Ca2InTaO6 (P21/c); HSE06; computed least direct gap: 5.85 eV